## BiIn7Se20 (space group Cm), (100) surface
r2SCAN+rVV10 results
remark: perhaps lowered by a distortion
surface energy: 0.18 J/m²

## MgCo4In (space group F-43m)
DFT-r2SCAN results
interband ε2 (3 eV): 9.2
interband ε2 (5 eV): 8.1

## Sn₂PtS₃Se₃ (space group P3m1), [0001] axis strained by +2.4%, remaining dimensions unchanged
rVV10 results
lowest optical phonon at the zone centre (negative if imaginary): 19.26 cm⁻¹

## Ti₂CTe (space group R3m)
DFT-r2SCAN results
wavelength (dip in reflectance): 400 nm
reflectance (dip in reflectance): 40 %

## Y3CoAl3Ge2 (space group P-62m)
DFT-r2SCAN results
nearest neighbours (Co–Al): 2.60 Å
nearest neighbours (Al–Ge): 2.76 Å
nearest neighbours (Y–Co): 2.78 Å

## BaSrMnWO₆(100) surface (space group F-43m), top layer O, then BaSr, from the bulk band edges
r2SCAN+U results
surface ionization energy: 3.24 eV

## SrCuTeF (space group P4/nmm), point defect V_{Sr}, growth conditions giving the lowest defect formation energy
r2SCAN with HSE06 band edges results
remark: further charges may be stable
formation energy with Fermi level at valence band top (charge -2): 1.87 eV

## MgCo2S4 (space group Fd-3m), (110) surface, ending in MgCoS2 over S, from the bulk band edges
DFT-HSE06 results
surface electron affinity: 3.84 eV

## C₃₂H₂₀Co₂N₂O₈ (space group C2/m)
r2SCAN+rVV10 results
energy above hull: 205 meV/atom
cohesive energy: 5.48 eV/atom
density: 1.77 g/cm³

## CaLaGaGe (space group Amm2)
DFT-PBEsol results
lowest optical phonon at the zone centre (negative if imaginary): 99.29 cm⁻¹

## GaCr₃S₆ (space group P3m1)
DFT-r2SCAN results
magnetisation: 0.095 T
spin polarisation at Fermi level: 98 %

## Ca₂ZrO₄ (space group Pbam), point defect Y_{Ca}
r2SCAN, against HSE06's band edges results
defect's donor level, below the conduction-band bottom: 0.59 eV
defect's deepest level, from the nearer band edge: 0.59 eV

## CaPo (space group Fm-3m)
DFT-HSE06 results
magnetic moment: 0.00 μB per atom

## orthorhombic acetic acid (C₂H₄O₂)
r2SCAN+rVV10 results
vibrational free energy (50 K): 214 meV/atom
vibrational free energy (100 K): 212 meV/atom
vibrational free energy (200 K): 205 meV/atom
vibrational free energy (298 K): 194 meV/atom
vibrational free energy (600 K): 139 meV/atom
vibrational free energy (1000 K): 31 meV/atom

## MgZn₂Te₃ (space group I-4m2), point defect Fᵢ⁰, 30-atom host supercell
DFT-r2SCAN results
largest shift of a host atom: 0.520 Å

## Fe₃Ni₂Rh (space group Cmmm)
DFT-r2SCAN results
site moments (Rh): 0.64 μB

## Cs2PbO2 (space group P-1)
DFT-HSE06 results
theoretical band gap: 2.70 eV

## Ba₆OSe₃S₂ (space group C2/m)
r2SCAN+rVV10 results
hole mass (at 7° from the normal to the bc plane): 0.72 m_e
hole mass (along b): 1.2 m_e
hole mass (at 7° from c): 1.5 m_e

## YMg₂In (space group P4/mmm)
DFT-r2SCAN results
formation energy: -0.35 eV per atom

## CaMg₂In (space group Pmmn)
DFT-r2SCAN results
width of hyperbolic range: 0.00 eV
mean interband ε2 from 800 to 2500 nm: 38

## tetragonal AgInSe₂, biaxial ε_∥ = +1%, (110) plane
DFT-PBEsol results
lowest optical phonon at the zone centre (negative if imaginary): 28.05 cm⁻¹

## WPd2Au2 (space group Cm)
MACE-MPA-0 (machine-learned potential) results
bulk modulus: 200 GPa

## Mg₃BeGa₅(01-12) surface (space group P321)
DFT-r2SCAN results
surface energy: 0.94 J/m²

## In₈Sn₃Bi₂ (space group C2/m)
DFT-r2SCAN results
band centre from the Fermi level (filled shells, Sn 5p): -3.00 eV
electrons per atom (filled shells, Bi 6s): 1.7
band centre from the Fermi level (filled shells, Bi 6s): -10.74 eV
electrons per atom (filled shells, Bi 6p): 3.2
band centre from the Fermi level (filled shells, Bi 6p): -2.69 eV

## LaPt₂Zn₄ (space group P4₂/mnm)
DFT-r2SCAN results
field gradient Vzz (La): -8.60 ×10²¹ V/m²
quadrupole coupling size (La): 42.8 MHz
highest NQR line (La): 9.17 MHz
field gradient Vzz (Zn): 6.45 ×10²¹ V/m²
field gradient's asymmetry (Zn): 0.29

## In₃GaS₄ (space group P2₁/m)
r2SCAN+rVV10 results
volume: 23.0 Å³ per atom

## CoGaV₃Se₈ (space group R3m), calculated at 600 K
DFT-r2SCAN results
lattice thermal conductivity (a): 3.0 W/(m K)
lattice thermal conductivity (b): 3.0 W/(m K)
lattice thermal conductivity (c): 2.1 W/(m K)

## BiCdSe₂Cl (space group C2/m)
r2SCAN+rVV10 results
field gradient Vzz (Bi): -23.7 ×10²¹ V/m²
field gradient's asymmetry (Bi): 0.07
quadrupole coupling size (Bi): 242 MHz
highest NQR line (Bi): 40.3 MHz
field gradient Vzz (Cl): -7.22 ×10²¹ V/m²
field gradient's asymmetry (Cl): 0.44

## ScTiSbO6 (space group P-31c), Nb on Ti's site
r2SCAN with HSE06 band edges results
emission width at 300 K (hole capture at charge 0): 0.62 eV

## hexagonal perovskite Ba₃MgRu₂O₉, calculated at 600 K
DFT-r2SCAN results
lattice thermal conductivity (a): 2.0 W/(m K)
lattice thermal conductivity (b): 2.0 W/(m K)
lattice thermal conductivity (c): 2.2 W/(m K)

## ErBi₂O₄I (space group P4/mmm), calculated at 300 K
DFT-r2SCAN results
median speed (heat carriers along the worst direction): 1.6 km/s
median lifetime (heat carriers along the worst direction): 42 ps

## Ti₁₀PtSb₅ (space group I422), point defect Ti_{Sb}⁰ (next to 2 Pt and 8 Ti), relative to the pure elements, supercell of 32 atoms
r2SCAN+SOC results
remark: doubtful: it includes the strain energy of another functional's geometry
formation energy: 0.97 eV